With r2SCAN, we obtain for Ba2Ta15O32 (R-3) a Cv(50 K) of 162 J/(mol K), a Cv(100 K) of 402 J/(mol K), a Cv(200 K) of 755 J/(mol K), a Cv(298 K) of 941 J/(mol K), a Cv(600 K) of 1137 J/(mol K) and a Cv(1000 K) of 1191 J/(mol K). Calculations on type-II clathrate elemental silicon (Si) (Fd-3m) with r2SCAN yield a Cv(50 K) of 2.2 J/(mol K), a Cv(100 K) of 7.5 J/(mol K), a Cv(200 K) of 15.9 J/(mol K), a Cv(298 K) of 19.9 J/(mol K), a Cv(600 K) of 23.5 J/(mol K) and a Cv(1000 K) of 24.4 J/(mol K). As measured, Si (diamond, Fd-3m) has a heat capacity of 20 J/(mol K) (300 K). Calculations on tungsten(IV) telluride (WTe2) (R3m) with r²SCAN+rVV10 yield a Cv(50 K) of 25.8 J/(mol K), a Cv(100 K) of 51.9 J/(mol K), a Cv(200 K) of 67.5 J/(mol K), a Cv(298 K) of 71.4 J/(mol K), a Cv(600 K) of 74.1 J/(mol K) and a Cv(1000 K) of 74.4 J/(mol K). With r2SCAN, we obtain for PtInF6 (P-1) a Cv(50 K) of 41.6 J/(mol K), a Cv(100 K) of 90.4 J/(mol K), a Cv(200 K) of 144.8 J/(mol K), a Cv(298 K) of 168.8 J/(mol K), a Cv(600 K) of 190.4 J/(mol K) and a Cv(1000 K) of 196.0 J/(mol K). Calculations on Ca3Te2Se (Immm) with r²SCAN+rVV10 yield a Cv(50 K) of 57.6 J/(mol K), a Cv(100 K) of 109.2 J/(mol K), a Cv(200 K) of 137.4 J/(mol K), a Cv(298 K) of 144.0 J/(mol K), a Cv(600 K) of 148.2 J/(mol K) and a Cv(1000 K) of 149.4 J/(mol K). Calculations on Ca2MnZrO6 (P2_1/c) with r²SCAN+U yield a Cv(50 K) of 19 J/(mol K), a Cv(100 K) of 72 J/(mol K), a Cv(200 K) of 153 J/(mol K), a Cv(298 K) of 194 J/(mol K), a Cv(600 K) of 232 J/(mol K) and a Cv(1000 K) of 243 J/(mol K). With r2SCAN, we obtain for alpha-manganese monoarsenide (MnAs) (P6_3/mmc) a Cv(50 K) of 13.6 J/(mol K), a Cv(100 K) of 32.2 J/(mol K), a Cv(200 K) of 44.2 J/(mol K), a Cv(298 K) of 47.2 J/(mol K), a Cv(600 K) of 49.2 J/(mol K) and a Cv(1000 K) of 49.6 J/(mol K). When it is measured, the heat capacity is 66.2 J/(mol K) (301 K, ferromagnetic state, below the transition). With r2SCAN, we obtain for BaCu(CO3)F2 (Pbcm) a Cv(50 K) of 36.0 J/(mol K), a Cv(100 K) of 80.0 J/(mol K), a Cv(200 K) of 124.0 J/(mol K), a Cv(298 K) of 145.6 J/(mol K), a Cv(600 K) of 176.0 J/(mol K) and a Cv(1000 K) of 188.8 J/(mol K).